We ran PBEsol+D3(BJ) on double perovskite Ba2CdWO6 and found that its low-frequency dielectric constant is 36.9.

When Hf3RuCu2 in P4/mmm, no. 123 is calculated with DFT-r2SCAN, the NN Hf–Cu separation is 2.78 Å and the NN Hf–Ru separation is 2.79 Å.

When LaPtAs in I41md, no. 109 ((110) biaxial strain, ε = -1.5%) is calculated with DFT-PBEsol, the lowest q = 0 optical phonon frequency ν_opt (minus sign if imaginary) is 34.13 cm-1.

We ran DFT-HSE06 on a (110)-oriented surface of Ba2SrGa in P4/mmm, no. 123 (slab thickness = 11.6 Å) and found that its calculated bandgap is 0.00 eV.

When U2O5 in C2/c is calculated with DFT-HSE06, the maximum absolute site-projected moment within U spheres is 0.86 Bohr magnetons.

When a-Hf0.91Zr0.09O1.797N0.135 is calculated with r2SCAN+rVV10 (remark: a learned potential made the glass), the Cahill minimum lattice thermal conductivity at 300 K is 0.93 W m⁻¹ K⁻¹, the Cahill minimum lattice thermal conductivity κ_min at high temperature is 1.0 W m⁻¹ K⁻¹, the v_L is 4.85 km s⁻¹ and the shear wave speed is 2.52 km s⁻¹.

We ran r2SCAN with spin–orbit coupling on tantalum triselenide in P21/m, no. 11 (remark: The undoped crystal's own electrons and holes change the coefficient by 10 μV/K or more up to 10²⁰ per cm³ at 300 K, up to 10²¹ at 600 K and up to 10²¹ at 900 K, and the second set's often at heavier doping and lower temperature too. Those values hang on the overlap, and on giving electrons and holes the same relaxation time. r2SCAN can close a real gap. HSE06 gives these bands no gap) and found that its largest principal value of the undoped σ/τ tensor at 300 K is 25 ×10¹⁸ per Ω m s, its largest principal value of the undoped σ/τ tensor at 600 K is 30 ×10¹⁸ per Ω m s, its largest principal value of the undoped σ/τ tensor at 900 K is 35 ×10¹⁸ per Ω m s, its σ_2/τ (undoped, 300 K) is 7.6 ×10¹⁸ per Ω m s, its σ_2/τ (undoped, 600 K) is 11 ×10¹⁸ per Ω m s and its σ_2/τ (undoped, 900 K) is 13 ×10¹⁸ per Ω m s.

When a (001)-oriented surface of ferrous pyrophosphate in P-1, no. 2 (terminated by 2 O over Fe) is calculated with r2SCAN+U, the surface energy γ is 0.44 J/m^2.